| crystal | space group | functional | result |
|---|---|---|---|
| Na2NpHfS4 | P2/m | DFT (r2SCAN) | volume of the unit cell 172.5 Å³; number of formula units Z 1 |
| VNbC2 | Pmm2 | DFT (r2SCAN) | volume of the unit cell 41.75 Å³; number of formula units Z 1 |
| Ir3CuAl4 | Pmmm | DFT-PBEsol | volume of the unit cell 106.5 Å³; number of atoms in the cell 8; volume per atom 13.32 Å³ |
| Pt3In2 | P63/mmc | DFT (r2SCAN) | volume of the unit cell (20 atoms) 377.2 Å³ |
| Sc2GeC | P63/mmc | DFT-PBEsol | volume of the unit cell 129.9 Å³; number of atoms in the cell 8; volume per atom 16.24 Å³ |
| NbMo11 | Immm | DFT (r2SCAN) | volume of the unit cell 380.5 Å³; number of atoms in the cell 24; volume per atom 15.85 Å³ |
| Ba3SrNb2O9 | P-3m1 | DFT-PBEsol | volume of the unit cell 232.3 Å³; number of atoms in the cell 15 |
| HfZrMo2N4 | P2/m | PET-MAD-S 1.6 (machine-learned potential) | volume of the unit cell 88.54 Å³; number of formula units Z 1 |